With DFT-r2SCAN, we obtain for Ge1 N4 Si2 (I-42d, no. 122) a magnetic moment of 0.00 μB per formula unit.

Calculations on strontium cerium nitride (SrCeN2) (P4/nmm, no. 129) with DFT-r2SCAN yield a total magnetic moment per formula unit of 0.00 Bohr magnetons.

Calculations on the W-Co-Ir compound W2CoIr3 (R-3m, no. 166) with DFT-PBEsol (remark: not the ground state) yield a total magnetic moment per formula unit of 1.31 Bohr magnetons.

With r²SCAN+U, we obtain for NiCrF6 (R-3) a net magnetic moment of 0.00 μB/formula unit.

Calculations on sodium lithium strontium fluoride (NaLiSr2F6) (P2_1/c, no. 14) with DFT-r2SCAN yield a net moment per formula unit of 0.00 μB.

With OFR2, we obtain for MnFeB2 (Pmc21) a net magnetic moment of 3.24 μB/formula unit.

With MS2, we obtain for iron zirconium fluoride (FeZrF6) (Fm-3m, no. 225) (remark: other calculations of this phase find no net moment) a magnetic moment of 4.0 μB/formula unit.

Calculations on Hf3FeAl2C (Fd-3m) with DFT-PBE yield a total magnetic moment per formula unit of 0.15 Bohr magnetons.

Calculations on Ba2 Mn1 O6 Se1 (R-3m, no. 166) with DFT-r2SCAN yield a net magnetic moment of 0.00 μB/formula unit.

With r²SCAN+U, we obtain for Ni1 O10 P2 V2 (P2_1/c, no. 14) a total magnetic moment of 0.00 μB/formula unit.

With DFT-r2SCAN, we obtain for the Ni-Ru-Pt compound NiRu3Pt3 (Pnma, no. 62) a magnetic moment of 0.00 μB/formula unit.

Calculations on ZnS (zinc monosulfide) (P6_3/mmc, no. 194) with DFT-HSE06 yield a total magnetic moment of 0.00 μB/formula unit.

Calculations on rubidium silver sulfide (RbAg3S2) (C2/m, no. 12) with r²SCAN+rVV10 yield a total magnetic moment of 0.00 μB per formula unit.

With DFT-r2SCAN, we obtain for ScO2 (scandium dioxide) (C2/m, no. 12) a magnetic moment of 0.00 μB per formula unit.

Calculations on barium yttrium magnesium oxide (BaY2MgO5) (Immm, no. 71) with DFT-HSE06 yield a total magnetic moment of 0.00 μB/formula unit.

With DFT-r2SCAN, we obtain for the Ho-Al compound HoAl3 (R-3m, no. 166) (remark: 4f moments left out) a net magnetic moment of 0.00 μB/formula unit.

Calculations on lithium titanium vanadium fluoride (LiTiV2F15) (P2_1, no. 4) with r²SCAN+U+rVV10 yield a net magnetic moment of 0.00 μB per formula unit.

Calculations on V12Ni8GeSi3 (R-3m) with DFT-r2SCAN yield a magnetic moment of 20.31 μB/formula unit.

Calculations on the La-Pt-Al compound LaPt2Al3 (P6/mmm, no. 191) with r²SCAN+rVV10 yield a magnetic moment of 0.00 μB per formula unit.

Calculations on iron cobalt germanide (FeCo3Ge) (Cmcm, no. 63) with HSE03 yield a net magnetic moment of 7.79 μB per formula unit.

With r²SCAN+rVV10, we obtain for lanthanum tin telluride (La2SnTe) (C2/c, no. 15) a total magnetic moment per formula unit of 0.00 Bohr magnetons.

Calculations on F4 La2 Se1 (R-3m, no. 166) with r²SCAN+rVV10 yield a magnetic moment of 0.00 μB/formula unit.

Calculations on Br2 Cl1 P1 (P2_12_12_1, no. 19) with r²SCAN+D4 yield a net magnetic moment of 0.00 μB per formula unit.

Calculations on Fe2Ni2Al (R-3m) with DFT (LDA) (remark: another spin order may be lower) yield a total magnetic moment of 6.04 μB per formula unit.